DFT results

r2SCAN with HSE06 band edges predicts that the Sb_Sn defect in silver magnesium tin sulfide Ag₂MgSnS₄ [P4̄2m] (in the growth that favours it most) has a ΔEf(q = +1) with the Fermi energy at the VBM of -0.08 eV, a ΔEf(q = 0) with the Fermi energy at the VBM of 0.84 eV and a ΔEf(q = -1) with the Fermi energy at the VBM of 2.17 eV.

r2SCAN with HSE06 band edges gives Zn vacancy in LiNbO3-type ZnTiO3 [R3c] (in the growth that favours it most) a ΔEf(q = +1) with the Fermi energy at the VBM of 2.65 eV and a ΔEf(q = -2) with the Fermi energy at the VBM of 5.42 eV.

r2SCAN+rVV10 with HSE06 band edges gives the Br_Cl defect in C₈H₁₄ClGaN₆S₂ [P1̄] (in equilibrium with the phases into which the crystal would decompose) a ΔEf(q = 0) with the Fermi energy at the VBM of -0.01 eV.

r2SCAN+rVV10 with HSE06 band edges predicts that the Oᵢ defect in Bi₂OS₂ [P4/nmm] (in the growth that favours it most) has a ΔEf(q = -2) with the Fermi energy at the VBM of 3.52 eV.

r2SCAN with HSE06 band edges gives the V_O defect in sodium gallium oxide Na₈Ga₂O₇ [P2₁/c] (site 4e at 0.04 0.65 0.61, in the growth that favours it most) (remark: further charges may be stable) a ΔEf(q = +2) with the Fermi energy at the VBM of -3.93 eV, a ΔEf(q = +1) with the Fermi energy at the VBM of -1.96 eV and a ΔEf(q = 0) with the Fermi energy at the VBM of 0.60 eV.

r2SCAN with HSE06 band edges predicts that Pr on Bi's site in BiAsO4 [P21/c] (in the growth that favours it most) has a ΔEf(q = 0) with the Fermi energy at the VBM of 0.02 eV.

r2SCAN with HSE06 band edges predicts that the Hᵢ defect in terbium copper tin sulfide Tb₃CuSnS₇ [P6₃] (in the growth that favours it most) has a ΔEf(q = +1) with the Fermi energy at the VBM of 0.30 eV and a ΔEf(q = -1) with the Fermi energy at the VBM of 4.03 eV.

r2SCAN with HSE06 band edges predicts that the Mg_Y defect in Gd2S3-type yttrium oxide (site 4c at 0.18 0.25 0.2, in the growth that favours it most) has a ΔEf(q = +1) with the Fermi energy at the VBM of 1.69 eV, a ΔEf(q = 0) with the Fermi energy at the VBM of 2.19 eV and a ΔEf(q = -1) with the Fermi energy at the VBM of 2.98 eV.

r2SCAN with HSE06 band edges gives the N_O defect in rubidium dihydrogen phosphite [P2₁/c] (site 4e at 0.33 0.13 0.76, in equilibrium with the phases into which the crystal would decompose) a ΔEf(q = +3) with the Fermi energy at the VBM of -2.51 eV, a ΔEf(q = +2) with the Fermi energy at the VBM of -1.55 eV, a ΔEf(q = +1) with the Fermi energy at the VBM of -1.22 eV, a ΔEf(q = 0) with the Fermi energy at the VBM of 1.91 eV and a ΔEf(q = -1) with the Fermi energy at the VBM of 5.82 eV.

r2SCAN with HSE06 band edges gives the Eu_Y defect in YAB (YAB) [R32] (in the growth that favours it most) a ΔEf(q = 0) with the Fermi energy at the VBM of -0.06 eV and a ΔEf(q = -1) with the Fermi energy at the VBM of 3.87 eV.

r2SCAN with HSE06 band edges predicts that the Al_Sc defect in ordered Sc₀.₁₂₅Al₀.₈₇₅N [Cm] (in the growth that favours it most) (remark: further charges may be stable; Its formation energy is below zero at every Fermi level, so either the crystal takes up this defect in bulk, or a competing phase that would limit it isn't listed) has a ΔEf(q = 0) with the Fermi energy at the VBM of -1.50 eV, a ΔEf(q = -1) with the Fermi energy at the VBM of 4.14 eV and a ΔEf(q = -2) with the Fermi energy at the VBM of 10.19 eV.

r2SCAN+rVV10 with HSE06 band edges predicts that Mg on Sc's site in ScInSe2 [R3m] (in the growth that favours it most) has a ΔEf(q = 0) with the Fermi energy at the VBM of 0.26 eV and a ΔEf(q = -1) with the Fermi energy at the VBM of 0.26 eV.